DFT-r2SCAN run on Rh5HfY2B2 (No. 127) finished: number of electrons in occupied 2p states per B atom = 2.4, barycentre of the filled part of the B 2p band referenced to the Fermi energy = -4.24 eV
DFT-r2SCAN run on Al3Ga2Ag (No. 12) finished: number of electrons in occupied 3p states per Al atom = 2.0, barycentre of the filled part of the Al 3p band referenced to the Fermi energy = -4.68 eV
DFT-r2SCAN run on AuCuZr2 (No. 99) finished: number of electrons in occupied 4d states per Zr atom = 3.1, barycentre of the filled part of the Zr 4d band referenced to the Fermi energy = -1.76 eV, number of electrons in occupied 3d states per Cu atom = 9.7, barycentre of the filled part of the Cu 3d band referenced to the Fermi energy = -3.17 eV, number of electrons in occupied 5d states per Au atom = 9.5, barycentre of the filled part of the Au 5d band referenced to the Fermi energy = -5.38 eV
DFT-r2SCAN run on LuLiRb2F6 (No. 225) finished: number of electrons in occupied 2p states per F atom = 5.7, centroid of the occupied F 2p PDOS (E_VBM = 0) = -1.85 eV
r²SCAN+rVV10 run on BiSnGa2 (No. 11) finished: number of electrons in occupied 5p states per Sn atom = 2.3, barycentre of the filled part of the Sn 5p band referenced to the Fermi energy = -3.15 eV, number of electrons in occupied 6s states per Bi atom = 1.8, barycentre of the filled part of the Bi 6s band referenced to the Fermi energy = -10.78 eV, number of electrons in occupied 6p states per Bi atom = 3.0, barycentre of the filled part of the Bi 6p band referenced to the Fermi energy = -2.81 eV
DFT-r2SCAN run on GaAu5Pd4 (No. 12) finished: number of electrons in occupied 4p states per Ga atom = 2.1, barycentre of the filled part of the Ga 4p band referenced to the Fermi energy = -4.20 eV
DFT-r2SCAN run on InRuEr2 (No. 123) finished: number of electrons in occupied 5d states per Er atom = 2.1, barycentre of the filled part of the Er 5d band referenced to the Fermi energy = -2.04 eV, number of electrons in occupied 4d states per Ru atom = 7.4, barycentre of the filled part of the Ru 4d band referenced to the Fermi energy = -1.89 eV, number of electrons in occupied 5s states per In atom = 1.1, barycentre of the filled part of the In 5s band referenced to the Fermi energy = -5.69 eV
DFT-r2SCAN run on ZnAu4Ag5 (No. 2) finished: number of electrons in occupied 4d states per Ag atom = 9.9, barycentre of the filled part of the Ag 4d band referenced to the Fermi energy = -4.78 eV, number of electrons in occupied 5d states per Au atom = 9.8, barycentre of the filled part of the Au 5d band referenced to the Fermi energy = -4.48 eV, number of electrons in occupied 3d states per Zn atom = 10, barycentre of the filled part of the Zn 3d band referenced to the Fermi energy = -7.71 eV
DFT-r2SCAN run on LiWPt6 (P4/mmm) finished: number of electrons in occupied 5d states per W atom = 4.8, barycentre of the filled part of the W 5d band referenced to the Fermi energy = -4.13 eV, number of electrons in occupied 5d states per Pt atom = 8.9, barycentre of the filled part of the Pt 5d band referenced to the Fermi energy = -3.77 eV
DFT-r2SCAN run on Fe5Nb2SiB2 (No. 127) finished: number of electrons in occupied 4d states per Nb atom = 4.1, barycentre of the filled part of the Nb 4d band referenced to the Fermi energy = -3.20 eV, number of electrons in occupied 3d states per Fe atom = 7.0, barycentre of the filled part of the Fe 3d band referenced to the Fermi energy = -2.10 eV, number of electrons in occupied 3p states per Si atom = 2.9, barycentre of the filled part of the Si 3p band referenced to the Fermi energy = -4.48 eV
r²SCAN+rVV10 run on Ag2AuSbTe4 (P2/m) finished: number of electrons in occupied 5p states per Sb atom = 2.8, number of electrons in occupied 5s states per Te atom = 1.9, barycentre of the filled part of the Te 5s band referenced to the Fermi energy = -11.58 eV, number of electrons in occupied 5p states per Te atom = 4.4, barycentre of the filled part of the Te 5p band referenced to the Fermi energy = -3.18 eV
r²SCAN+rVV10 run on PuI2F (No. 160) finished: number of electrons in occupied 2p states per F atom = 5.5, centroid of the occupied F 2p PDOS (E_VBM = 0) = -6.37 eV
DFT-r2SCAN run on Bi2BaF11 (No. 72) finished: number of electrons in occupied 5p states per Ba atom = 5.9, barycentre of the filled part of the Ba 5p band referenced to the Fermi energy = -10.15 eV, number of electrons in occupied 6s states per Bi atom = 1.2, barycentre of the filled part of the Bi 6s band referenced to the Fermi energy = -9.27 eV, number of electrons in occupied 6p states per Bi atom = 0.8, barycentre of the filled part of the Bi 6p band referenced to the Fermi energy = -5.42 eV
r²SCAN+rVV10 run on TlCdPuTe3 (Cmcm) finished: number of electrons in occupied 6s states per Tl atom = 1.9, centroid of the occupied Tl 6s PDOS (E_VBM = 0) = -5.21 eV, number of electrons in occupied 6p states per Tl atom = 1.0, number of electrons in occupied 4d states per Cd atom = 10, centroid of the occupied Cd 4d PDOS (E_VBM = 0) = -9.02 eV, number of electrons in occupied 6d states per Pu atom = 2.2
r²SCAN+rVV10 run on CdAgK2Br6 (No. 14) finished: number of electrons in occupied 4p states per Br atom = 5.6, centroid of the occupied Br 4p PDOS (E_VBM = 0) = -1.65 eV
DFT-r2SCAN run on Hf2Zn3Ga (Fmmm) finished: number of electrons in occupied 5d states per Hf atom = 3.5, barycentre of the filled part of the Hf 5d band referenced to the Fermi energy = -2.15 eV, number of electrons in occupied 3d states per Zn atom = 9.9, barycentre of the filled part of the Zn 3d band referenced to the Fermi energy = -7.50 eV, number of electrons in occupied 4s states per Ga atom = 1.2, barycentre of the filled part of the Ga 4s band referenced to the Fermi energy = -7.25 eV
DFT-r2SCAN run on InTb2Ge2 (No. 127) finished: number of electrons in occupied 5d states per Tb atom = 2.2, barycentre of the filled part of the Tb 5d band referenced to the Fermi energy = -2.61 eV, number of electrons in occupied 5s states per In atom = 1.1, barycentre of the filled part of the In 5s band referenced to the Fermi energy = -5.77 eV, number of electrons in occupied 5p states per In atom = 2.0, barycentre of the filled part of the In 5p band referenced to the Fermi energy = -3.35 eV
DFT-r2SCAN run on SnRh5Sc2B2 (No. 127) finished: number of electrons in occupied 3d states per Sc atom = 1.7, barycentre of the filled part of the Sc 3d band referenced to the Fermi energy = -2.94 eV, number of electrons in occupied 4d states per Rh atom = 8.3, barycentre of the filled part of the Rh 4d band referenced to the Fermi energy = -3.31 eV, number of electrons in occupied 5s states per Sn atom = 1.3, barycentre of the filled part of the Sn 5s band referenced to the Fermi energy = -8.88 eV
DFT-r2SCAN run on In9Ag11 (No. 10) finished: number of electrons in occupied 4d states per Ag atom = 9.8, barycentre of the filled part of the Ag 4d band referenced to the Fermi energy = -5.35 eV, number of electrons in occupied 5s states per In atom = 1.3, barycentre of the filled part of the In 5s band referenced to the Fermi energy = -5.61 eV, number of electrons in occupied 5p states per In atom = 2.2, barycentre of the filled part of the In 5p band referenced to the Fermi energy = -3.24 eV
DFT-r2SCAN run on Cu5Pt3 (No. 65) finished: number of electrons in occupied 5d states per Pt atom = 9.2, barycentre of the filled part of the Pt 5d band referenced to the Fermi energy = -3.12 eV, number of electrons in occupied 3d states per Cu atom = 9.7, barycentre of the filled part of the Cu 3d band referenced to the Fermi energy = -2.45 eV
DFT-r2SCAN run on FeMgY2C (No. 123) finished: number of electrons in occupied 4d states per Y atom = 2.3, barycentre of the filled part of the Y 4d band referenced to the Fermi energy = -1.73 eV, number of electrons in occupied 3d states per Fe atom = 6.7, barycentre of the filled part of the Fe 3d band referenced to the Fermi energy = -2.28 eV, number of electrons in occupied 2p states per C atom = 3.5, barycentre of the filled part of the C 2p band referenced to the Fermi energy = -2.97 eV
DFT-r2SCAN run on ScNbNi6 (Pmm2) finished: number of electrons in occupied 3d states per Sc atom = 2.1, barycentre of the filled part of the Sc 3d band referenced to the Fermi energy = -2.50 eV, number of electrons in occupied 4d states per Nb atom = 4.4, barycentre of the filled part of the Nb 4d band referenced to the Fermi energy = -3.08 eV, number of electrons in occupied 3d states per Ni atom = 8.8, barycentre of the filled part of the Ni 3d band referenced to the Fermi energy = -2.00 eV
r²SCAN+rVV10 run on C40H32N2O4 (P-1) finished: number of electrons in occupied 2p states per N atom = 3.7, centroid of the occupied N 2p PDOS (E_VBM = 0) = -5.26 eV
DFT-r2SCAN run on BaMg3Rh2 (Cmcm) finished: number of electrons in occupied 5p states per Ba atom = 6.0, barycentre of the filled part of the Ba 5p band referenced to the Fermi energy = -13.88 eV, number of electrons in occupied 4d states per Rh atom = 9.0, barycentre of the filled part of the Rh 4d band referenced to the Fermi energy = -1.76 eV